Computed values

Compound  Space group  System  Theory  Remark  Formation energy with Fermi level in mid gap [eV]
CaIn2P2  P63/mmc  As on P's site, in the growth that favours it most  r2SCAN with HSE06 band edges  -  0.02
diamond (carbon)  -  Mg at an interstitial site, at the chemical potential limit most favorable to the defect  r2SCAN with HSE06 band edges  further charges may be stable  17.66
haidingerite (CaHAsO₄·H₂O)  -  substitutional F impurity at the O site, Wyckoff 8d, x = 0.11, y = 0.01, z = 0.66, optimal growth conditions for forming this defect  r2SCAN+rVV10 with HSE06 band edges  -  1.01
InAl2Sb3  Cc  O on Sb's site, site 4a at 0.13 0.09 0.39, in the growth that favours it most  r2SCAN+rVV10 with HSE06 band edges  further charges may be stable  2.56
B1 magnesium sulfide  -  substitutional Dy impurity at the Mg site, at the chemical potential limit most favorable to the defect  r2SCAN with HSE06 band edges  further charges may be stable  -0.56
CsAgHfTe3  P21/m  Ba on Cs's site, in the growth that favours it most  r2SCAN+rVV10 with HSE06 band edges  -  0.84
BiSb₃Te₆  Cm  substitutional Pm impurity at the Bi site, at the chemical potential limit most favorable to the defect  r2SCAN+rVV10 with HSE06 band edges  -  0.75
SrSiN₂  P2₁/c  vacancy on the N sublattice, Wyckoff site 4e at 0.29, 0.09, 0.92, growth conditions giving the lowest defect formation energy  r2SCAN with HSE06 band edges  -  1.41
NaCuZrS₃  Cmcm  substitutional Tb impurity at the Na site, at the chemical potential limit most favorable to the defect  r2SCAN with HSE06 band edges  further charges may be stable  0.26
Sr₃AlAs₃  Cmce  H at an interstitial site, at the chemical potential limit most favorable to the defect  r2SCAN+rVV10 with HSE06 band edges  -  1.20
Zn₂Sn₂As₃N  C2  vacancy on the Zn sublattice, chemical potentials set by the host's decomposition products  r2SCAN with HSE06 band edges  further charges may be stable  2.27
Cu2InAlTe4  I-4  Mg on In's site, in the growth that favours it most  r2SCAN+rVV10 with HSE06 band edges  -  -0.10
ZnIn₂TeSe₃  P1  H at an interstitial site, at the chemical potential limit most favorable to the defect  r2SCAN+rVV10 with HSE06 band edges  -  1.40
MgBeSn₂As₄  I4̄  substitutional C impurity at the As site, at the chemical potential limit most favorable to the defect  r2SCAN+rVV10 with HSE06 band edges  -  2.42
LuTaO4  I41/a  O vacancy, in the growth that favours it most  r2SCAN with HSE06 band edges  further charges may be stable  0.19
ordered Hg₀.₂₅Cd₀.₇₅Te  I4̄2m  Cd interstitial, at the chemical potential limit most favorable to the defect  r2SCAN+rVV10 with HSE06 band edges  further charges may be stable  1.27
zinc-blende InP  F-43m  B on In's site, in the growth that favours it most  r2SCAN+rVV10 with HSE06 band edges  -  2.02
silver indium sulfide  R3̄m  S interstitial, at the chemical potential limit most favorable to the defect  r2SCAN with HSE06 band edges  further charges may be stable  0.82
BaSn(PO₄)₂  C2/m  vacancy on the O sublattice, Wyckoff 4i, x = 0.31, y = 0, z = 0.88, growth conditions giving the defect its lowest formation energy  r2SCAN with HSE06 band edges  further charges may be stable  1.46
lead fluoride sulfate  C2/c  substitutional La impurity at the Pb site, at the chemical potential limit most favorable to the defect  r2SCAN with HSE06 band edges  further charges may be stable  0.47
CdS  P63mc  interstitial S, in the growth that favours it most  r2SCAN+rVV10 with HSE06 band edges  -  1.52
Ba₅SrO₆  C2/m  substitutional Ni impurity at the Sr site, at the chemical potential limit most favorable to the defect  r2SCAN with HSE06 band edges  -  1.60
yttrium fluoride  P6₃/m  substitutional S impurity at the F site, at the chemical potential limit most favorable to the defect  r2SCAN with HSE06 band edges  further charges may be stable  2.51
silver thioarsenate  Pmn2₁  vacancy on the Ag sublattice, 4b site (0.23, 0.31, 0.46), under growth conditions most favorable to the defect  r2SCAN with HSE06 band edges  -  0.42